Simulation summary

Compound  Space group  System  Theory  Remark  Formation energy ΔE_f with the Fermi level at the center of the bandgap [eV]
RbNa2TmF6  R3  point defect O_F, 9b lattice site, (x, y, z) = (0.01, 0.34, 0.13), growth limit where this defect forms most easily  r2SCAN with HSE06 band edges  -  1.76
YSnF7  P21/c  point defect Sn_i, in the growth limit that most favours this defect  r2SCAN with HSE06 band edges  further charges may be stable  -0.19
BaAg2MgV2O8  P-3  point defect Va_O, Wyckoff 6g, x = 0.09, y = 0.33, z = 0.68, equilibrium with the decomposition phases  r2SCAN with HSE06 band edges  -  3.27
AgInSeS  Cc  Se on S's site, in the growth that favours it most  r2SCAN+rVV10 with HSE06 band edges  -  0.00
YSc3Se6  P21/m  Mg on Sc's site, site 2e at 0.17 0.25 0.6, in the growth that favours it most  r2SCAN with HSE06 band edges  -  -0.08
CaZnF4  I41/a  F vacancy, in the growth that favours it most  r2SCAN with HSE06 band edges  -  -0.26
MgZnSe2  I-42d  Ni on Mg's site, in the growth that favours it most  r2SCAN+rVV10 with HSE06 band edges  -  0.59
ferroelectric lithium tantalate  R3c  point defect Mo_Li, in the growth limit that most favours this defect  r2SCAN with HSE06 band edges  further charges may be stable  -1.39
LaPdSbO6  P312  Pr on La's site, in equilibrium with the phases into which the crystal would decompose  r2SCAN with HSE06 band edges  -  0.09
pyrite-type CdS2  -  point defect P_S, in the growth limit that most favours this defect  r2SCAN with HSE06 band edges  further charges may be stable  1.69
hexagonal GST  P-3m1  point defect Vac_Te, 2d position, fractional coordinates 1/3, 2/3, 0.41, growth conditions that best promote this defect  r2SCAN+rVV10 with HSE06 band edges  further charges may be stable  1.11
Zr2ON2  P1  point defect Vac_N, 1a site, fractional coordinates 0.49, 0.8, 0.52, growth limit where the defect forms most readily  r2SCAN with HSE06 band edges  further charges may be stable  0.54
calcium orthotellurate (Ca3TeO6)  P21/c  point defect H_i, in the growth limit that most favours this defect  r2SCAN with HSE06 band edges  -  0.91
silver metaborate (AgBO2)  Cc  point defect O_i, Δμ from equilibrium with the host's decomposition products  r2SCAN with HSE06 band edges  further charges may be stable  0.09
SrGa2Si2O8  P21/c  point defect Ga_Si, Wyck. 4e, frac. coords 0.06 0.08 0.74, defect's lowest-energy growth limit  r2SCAN with HSE06 band edges  further charges may be stable  1.11
BaSn2O3  C2/c  point defect F_O, Wyck. 4e, frac. coords 0 0.63 0.25, defect's lowest-energy growth limit  r2SCAN with HSE06 band edges  -  0.96
Ag2Al2Te3Se  C2  point defect F_Te, 2a site, fractional coordinates 0, 0.71, 0, growth limit where the defect forms most readily  r2SCAN+rVV10 with HSE06 band edges  -  2.31
Ca2Zr3O8  C2/m  Zr vacancy, site 2a at 0 0 0, in the growth that favours it most  r2SCAN with HSE06 band edges  -  3.55
Nb2Ir2GaSb  I-42d  point defect C_Sb, in the growth limit that most favours this defect  r2SCAN with HSE06 band edges  -  5.27
octalithium plumbate (Li8PbO6)  R-3  point defect H_i, in the growth limit that most favours this defect  r2SCAN with HSE06 band edges  further charges may be stable  0.63
SrAgAsO4  Cmcm  O vacancy, site 8f at 0 0.25 0.56, in equilibrium with the phases into which the crystal would decompose  r2SCAN with HSE06 band edges  -  1.76
Cu4SiP8  I41/a  point defect C_P, 16f site at (0.15, 0.48, 0.1), most favorable growth conditions for the defect  r2SCAN with HSE06 band edges  -  1.53
SrZnAsF  P4/nmm  point defect Sr_Zn, in the growth limit that most favours this defect  r2SCAN with HSE06 band edges  -  2.26
magnesium diselenite (MgSe2O5)  Pbcn  point defect Vac_Mg, in the growth limit that most favours this defect  r2SCAN with HSE06 band edges  -  1.04